With PET-MAD-S 1.6 (machine-learned potential), we obtain for SiSn (Pmma, #51) a unit cell volume of 108.1 Å³ and a number of formula units Z of 2.
With DFT (PBEsol), we obtain for Zr2Hf2C3N (R-3m, #166) a unit cell volume (hexagonal axes, Z = 3) of 295.3 Å³.
With r²SCAN+D4, we obtain for LaCu2 (P6/mmm, #191) a unit cell volume (Z = 1) of 61.05 Å³.
Calculations on NaIrSe2 (Fd-3m, #227) with r2SCAN meta-GGA yield a unit cell volume of 1283 Å³ and a number of formula units Z of 16.
With rev-vdW-DF2, we obtain for 3R-WS2 a unit cell volume (hexagonal axes) of 161.7 Å³ and a number of formula units Z of 3.
Calculations on β-MgAgSb (P4/nmm, #129) with SCAN+rVV10 yield a unit cell volume (Z = 2) of 130.3 Å³.
With r2SCAN meta-GGA, we obtain for In3GaPSb3 (R3m, #160) a unit cell volume (hexagonal axes) of 748.4 Å³ and a number of formula units Z of 3.
With PET-OMAD-S (machine-learned potential), we obtain for ordered Zr0.5Ti0.5O2 (Pmc21, #26) a unit cell volume of 221.2 Å³, a number of atoms in the cell of 12 and a volume per atom of 18.43 Å³.
With r²SCAN+rVV10, we obtain for C7H12N4O5 (P21, #4) a unit cell volume (Z = 2) of 462.6 Å³.
Calculations on γ-InSe (R3m, #160) with r2SCAN meta-GGA yield a unit cell volume (hexagonal axes, 12 atoms) of 369.5 Å³.
Calculations on Sr2Ni2Ru2SiGe3 (C2, #5) with DFT (PBEsol) yield a unit cell volume of 353.9 Å³ and a number of formula units Z of 2.
Calculations on HfGeO4 (Cmmm, #65) with r2SCAN meta-GGA yield a unit cell volume (Z = 2) of 130.8 Å³.
With HSE06 hybrid DFT, we obtain for Cu2SiSe3 (Cc, #9) a unit cell volume of 505.2 Å³, a number of formula units Z of 4 and a volume per atom of 21.05 Å³.
With PET-MAD-S 1.6 (machine-learned potential), we obtain for ordered Ti5Zn4In0.5Ga0.5 (I4/mmm, #139) a unit cell volume (40 atoms) of 625.6 Å³ and a volume per atom of 15.64 Å³.
Calculations on CeRu2Si2 (I4/mmm, #139) with PET-OMat-S (machine-learned potential) yield a unit cell volume (Z = 2) of 171.5 Å³.
Calculations on GaAl2N3 (P3m1, #156) with LAK yield a unit cell volume of 65.46 Å³, a number of atoms in the cell of 6 and a volume per atom of 10.91 Å³.
With DFT-LDA, we obtain for SrPbN2 (I-42d, #122) a unit cell volume of 279.5 Å³, a number of formula units Z of 4 and a volume per atom of 17.47 Å³.
With r2SCAN meta-GGA, we obtain for FeCo7 (P4/mmm, #123) a unit cell volume (8 atoms) of 87.47 Å³.
With rVV10, we obtain for C5H4N2O3S2 (P-1, #2) a unit cell volume (32 atoms) of 348.4 Å³.
Calculations on RbLi2SbBr6 (R-3) with vdW-DF-cx yield a unit cell volume (hexagonal axes, 30 atoms) of 968.4 Å³.
Calculations on NdSb2O4Cl (P4/mmm, #123) with MACE-MPA-0 (machine-learned potential) yield a unit cell volume of 132.0 Å³, a number of formula units Z of 1 and a volume per atom of 16.50 Å³.
With r2SCAN meta-GGA, we obtain for Ti3W5 (Im-3m, #229) a unit cell volume of 252.9 Å³ and a number of formula units Z of 2.
With DFT-LDA, we obtain for Bi3Sb3Se2STe6 (Cm, #8) a unit cell volume of 891.9 Å³ and a number of formula units Z of 2.
Calculations on PtAlNbO6 (P-1, #2) with r2SCAN meta-GGA yield a unit cell volume of 185.8 Å³ and a number of formula units Z of 2.
Calculations on WMoN (P4/nmm, #129) with r2SCAN meta-GGA yield a unit cell volume of 71.94 Å³ and a number of atoms in the cell of 6.
Calculations on ScMgZrZn (F-43m, #216) with r2SCAN meta-GGA yield a unit cell volume of 321.1 Å³ and a number of atoms in the cell of 16.
Calculations on Rb2HoIO6 (Fm-3m, #225) with DFT (PBE) yield a unit cell volume of 591.2 Å³, a number of atoms in the cell of 40 and a volume per atom of 14.78 Å³.
With r2SCAN meta-GGA, we obtain for Heusler ScNi2Sn a unit cell volume (16 atoms) of 239.5 Å³.
With DFT (PBE), we obtain for Mg2ZrVS6 (R3, #146) a unit cell volume (hexagonal axes) of 599.2 Å³ and a number of formula units Z of 3.
With PET-OMat-S (machine-learned potential), we obtain for K2Al2P2S (C2/m) a unit cell volume of 349.7 Å³ and a number of atoms in the cell of 14.
With DFT (PBEsol), we obtain for PbTaO3 (Pm-3m, #221) a unit cell volume of 65.90 Å³ and a number of formula units Z of 1.
With DFT-LDA, we obtain for La5C (R-3m, #166) a unit cell volume (hexagonal axes, 18 atoms) of 524.1 Å³ and a volume per atom of 29.11 Å³.